First-principles data

Cs₂HgSiTe₄ (C2, no. 5), (1 0 0) surface; r2SCAN+rVV10; surface energy: 0.2 J/m2
Li₄TaSb₁₁O₃₂ (Fmmm, no. 69), (1 0 0) surface; DFT-r2SCAN; surface energy: 0.6 J/m2
Hf2TaNbGe2 (Immm), (100) surface, 7.6 Å film; DFT-HSE06 (remark: doubtful: it includes the strain energy of another functional's geometry); surface energy: 2.6 J/m2
TaMn₆Pd (Amm2, no. 38), (0 1 0) surface; DFT-r2SCAN; surface energy: 1.8 J/m2
Sr2PtZn3 (Cm), (20-1) surface; DFT-r2SCAN; surface energy: 0.7 J/m2
BaMg₂N₂ (P3̄m1, no. 164), (202̄1) surface; DFT-r2SCAN; surface energy: 0.6 J/m2
Ca2CuGe2 (C2/m), (010) surface, ending in Ca2CuGe2 over Ca2CuGe2; DFT-r2SCAN; surface energy: 1.1 J/m2
HoZn₂ (Imma, no. 74), (0 0 1) surface, terminated by 2 Zn over Ho; DFT-r2SCAN; surface energy: 1.5 J/m2